{"compound": "orthorhombic Ge3SiO8", "space_group": "Pmm2", "method": "PW91", "remark": "doubtful: it includes the strain energy of another functional's geometry", "E − E(Immm ordering) [meV per atom]": 4.210}